DFT results

| crystal | space group | case | method | calculated band gap [eV] |
|---|---|---|---|---|
| GeSc4Se7 | P-3m1, trigonal | uniaxial strain ∥ [11-20]: +1.5% | DFT-HSE06 | 1.7 |